Simulation summary

tetragonal La7Bi3N2 (I4/mmm, tetragonal); r2SCAN+rVV10; plasma frequency 3.19 eV; rms Fermi velocity 3.57 ×10⁵ m/s; resistivity times mean free path 19.2 ×10⁻¹⁶ Ω m²; lowest plasma frequency 1.35 eV; highest plasma frequency 3.78 eV; resistivity times mean free path along best axis 13.7 ×10⁻¹⁶ Ω m²
LaY2Te4 (Cmcm); r2SCAN+rVV10; plasma frequency 2.09 eV; rms Fermi velocity 3.78 ×10⁵ m/s; resistivity times mean free path 47.3 ×10⁻¹⁶ Ω m²; lowest plasma frequency 1.49 eV; highest plasma frequency 2.82 eV; resistivity times mean free path along best axis 28.0 ×10⁻¹⁶ Ω m²
monoclinic K3Ca2PdO6 (C2/m, monoclinic); r²SCAN; plasma frequency 0.89 eV; rms Fermi velocity 0.83 ×10⁵ m/s; resistivity times mean free path 54.7 ×10⁻¹⁶ Ω m²; lowest plasma frequency 0.77 eV; highest plasma frequency 0.98 eV; resistivity times mean free path along best axis 45.9 ×10⁻¹⁶ Ω m²
orthorhombic Sr3Ca2Au (Immm, orthorhombic); r²SCAN; plasma frequency 3.00 eV; rms Fermi velocity 4.41 ×10⁵ m/s; resistivity times mean free path 25.9 ×10⁻¹⁶ Ω m²; lowest plasma frequency 2.75 eV; highest plasma frequency 3.38 eV; resistivity times mean free path along best axis 20.6 ×10⁻¹⁶ Ω m²
tetragonal TaNi5Zn2 (I4/mmm, tetragonal); r²SCAN; plasma frequency 3.13 eV; rms Fermi velocity 3.79 ×10⁵ m/s; resistivity times mean free path 20.2 ×10⁻¹⁶ Ω m²; lowest plasma frequency 2.73 eV; highest plasma frequency 3.31 eV; resistivity times mean free path along best axis 17.4 ×10⁻¹⁶ Ω m²
hexagonal Zr2Ni3Zn (P63/mmc, hexagonal); r²SCAN; plasma frequency 3.20 eV; rms Fermi velocity 2.15 ×10⁵ m/s; resistivity times mean free path 12.0 ×10⁻¹⁶ Ω m²; lowest plasma frequency 3.00 eV; highest plasma frequency 3.55 eV; resistivity times mean free path along best axis 9.78 ×10⁻¹⁶ Ω m²
monoclinic LaNi2Sb2 (C2/m, monoclinic); r²SCAN; plasma frequency 3.92 eV; rms Fermi velocity 5.18 ×10⁵ m/s; resistivity times mean free path 17.0 ×10⁻¹⁶ Ω m²; lowest plasma frequency 3.51 eV; highest plasma frequency 4.17 eV; resistivity times mean free path along best axis 15.0 ×10⁻¹⁶ Ω m²
orthorhombic Ca3PdAg2 (Cmmm, orthorhombic); r²SCAN; plasma frequency 5.29 eV; rms Fermi velocity 6.45 ×10⁵ m/s; resistivity times mean free path 12.9 ×10⁻¹⁶ Ω m²; lowest plasma frequency 5.26 eV; highest plasma frequency 5.31 eV; resistivity times mean free path along best axis 12.3 ×10⁻¹⁶ Ω m²